DFT results

ThP$_{2}$ in I4mm, No. 107
functional: r²SCAN
density: 7.23 g/cm³
energy of cohesion: 5.49 eV per atom
D(E$_{F}$): 0.362 per eV per atom